Computed values

Within r²SCAN+U, CaSc2VO6 (P1) is found to have a maximum phonon frequency of 744 1/cm, an ω<sub>LO</sub>,max at Γ of 744 1/cm, a phonon band centre of 362 1/cm, a θ<sub>D</sub> (from mean phonon frequency) of 694 K and a vibrational zero-point energy of 67.2 meV atom⁻¹.
Fe<sub>3</sub>Ni<sub>4</sub> (Immm) was studied in r²SCAN, where its maximum phonon frequency equals 309 1/cm, its phonon band centre equals 203 1/cm, its θ<sub>D</sub> (from mean phonon frequency) equals 390 K, its largest phonon band gap equals 0 1/cm, its vibrational zero-point energy equals 37.8 meV atom⁻¹ and its specific heat at constant volume at 298 K equals 0.399 kJ/(kg K).
RbCo<sub>2</sub>Se<sub>3</sub> (Cmcm) was studied in r²SCAN (remark: may be too low, without LO-TO splitting), where its maximum phonon frequency equals 311 1/cm.
B19 MoIr (Pmma) was studied in r²SCAN, where its maximum phonon frequency equals 263 1/cm, its phonon band centre equals 167 1/cm, its θ<sub>D</sub> (from mean phonon frequency) equals 320 K, its largest phonon band gap equals 0 1/cm, its vibrational zero-point energy equals 31.0 meV atom⁻¹ and its specific heat at constant volume at 298 K equals 0.164 kJ/(kg K).
Ag<sub>2</sub>Sc<sub>2</sub>TiS<sub>6</sub> (P-31m) was studied in r²SCAN, where its maximum phonon frequency equals 389 1/cm, its ω<sub>LO</sub>,max at Γ equals 384 1/cm, its phonon band centre equals 195 1/cm, its θ<sub>D</sub> (from mean phonon frequency) equals 375 K, its largest phonon band gap equals 0 1/cm and its vibrational zero-point energy equals 36.3 meV atom⁻¹.
SrIr<sub>2</sub>B<sub>2</sub> (Fddd) was studied in r²SCAN, where its maximum phonon frequency equals 796 1/cm, its phonon band centre equals 298 1/cm, its θ<sub>D</sub> (from mean phonon frequency) equals 572 K, its largest phonon band gap equals 141 1/cm, its vibrational zero-point energy equals 55.4 meV atom⁻¹ and its specific heat at constant volume at 298 K equals 0.205 kJ/(kg K).
Within r²SCAN, NaTlS<sub>2</sub> (R-3m) is found to have a maximum phonon frequency of 278 1/cm, an ω<sub>LO</sub>,max at Γ of 274 1/cm, a phonon band centre of 151 1/cm, a θ<sub>D</sub> (from mean phonon frequency) of 290 K, a largest phonon band gap of 0 1/cm and a vibrational zero-point energy of 28.1 meV atom⁻¹.
Mg<sub>2</sub>VF<sub>6</sub> (P4<sub>2</sub>/mnm) was studied in r²SCAN+U, where its maximum phonon frequency equals 594 1/cm, its ω<sub>LO</sub>,max at Γ equals 594 1/cm, its phonon band centre equals 314 1/cm, its θ<sub>D</sub> (from mean phonon frequency) equals 601 K, its largest phonon band gap equals 0 1/cm and its vibrational zero-point energy equals 58.3 meV atom⁻¹.